formula & space group & system & theory & remark & result \\
\hline
HfMn2O3 & P-62c & - & r2SCAN+rVV10 & - & formation enthalpy -2.23 eV atom⁻¹ \\
a-SiO$_{2}$-MgO (49 mol% MgO, balance SiO$_{2}$) & - & - & r2SCAN+rVV10 & a learned potential made the glass & constant-volume specific heat (harmonic approximation, 500 K) 1.02 J/(g K); constant-volume specific heat (harmonic approximation, 600 K) 1.08 J/(g K) \\
TiSn$_{3}$S$_{7}$Te & P3m1 & - & vdW-DF3-opt2 & - & V/N 23.0 Å3/atom \\
MgYScPt$_{2}$ & I$\bar{4}$m2 & +0.5% biaxial strain parallel to (001) & PET-OMat-S (machine-learned potential) & - & lowest zone-center optical phonon frequency (negative if imaginary) 61.54 cm-1 \\
Rb2Se2 & P-62m & Br on Se's site, site 4h at 1/3 2/3 0.2 & r2SCAN+rVV10 with HSE06 band edges & further charges may be stable & transition level ε(0/1−) measured from the VBM 1.07 eV; transition level ε(0/1−) measured down from the CBM 0.81 eV \\
VPbO$_{2}$ & R$\bar{3}$m & -1% [11$\bar{2}$0] uniaxial strain & r²SCAN & - & highest spin magnetic moment among all atomic sites 1.590 Bohr magnetons \\
Ta$_{6}$AlSb & Pm$\bar{3}$ & - & r²SCAN & - & ρ 14.31 g/cm^3; energy above the lowest-energy combination of other phases 47 meV atom⁻¹; cohesive energy per atom 6.89 eV atom⁻¹; electronic density of states at the Fermi level N(E$_{F}$) 1.33 per eV per atom \\
HfPd12Al3 & P4/mmm & - & r²SCAN & - & reflectivity (450 nm) 61 %; reflectivity (550 nm) 63 %; reflectivity (633 nm) 61 %; reflectivity (650 nm) 60 % \\
GdRb₃Br₂Cl₄ & C2 & - & r2SCAN+rVV10 & - & magnetization M 0.70 μB per atom \\
UCr₂Na₃S₆ & C2/m & - & r²SCAN & - & principal component of the electric field gradient at the chromium site -0.27 ×10²¹ V/m²; EFG asymmetry parameter η at the Cr site 0.02; absolute value of the nuclear quadrupole coupling constant of chromium 0.994 MHz; maximum chromium nuclear quadrupole resonance (NQR) frequency 0.497 MHz \\
MnAu$_{5}$In & P4/mmm & In-site Ga, site fraction 1/4 & PBEsol+DMFT & - & largest long-lived d-shell local moment in the paramagnetic state 3.959 Bohr magnetons; largest instantaneous d-shell magnetic moment 4.028 Bohr magnetons \\
Zn$_{2}$V$_{3}$O$_{8}$ & P$\bar{1}$ & - & HSE & - & calculated VBM–CBM gap 2.57 eV \\
MgMoO4·H2O & P-1 & Mo on Mg's site & HSE & - & transition level ε(2+/1+) measured from the VBM 2.51 eV; transition level ε(2+/1+) measured down from the CBM 3.18 eV; transition level ε(1+/0) measured from the VBM 4.80 eV; transition level ε(1+/0) measured down from the CBM 0.89 eV; transition level ε(0/1−) measured from the VBM 5.44 eV; transition level ε(0/1−) measured down from the CBM 0.25 eV \\
delafossite PdCoO$_{2}$ & R$\bar{3}$m & Pd-site Zr, site fraction 1/7 & HSE & - & substitutional energy -3.39 eV \\
KCoRhSe3 & P21/m & - & r2SCAN shifted to the HSE06 gap & - & calculated optical absorption onset relative to E$_{g}$ 0.21 eV; absorption threshold for vertical transitions at α = 10 μm⁻¹ 1.99 eV; α$_{direct}$ at λ = 589 nm 16 per μm; η$_{max}$ of an ideal 0.5 μm thick solar cell (direct transitions only) 20.8 % \\
La6GaSb2 & P-62m & - & r2SCAN+rVV10 & - & resistivity × MFP, worst axis 77.1 ×10⁻¹⁶ Ω m²; spin polarisation of the current 33 % \\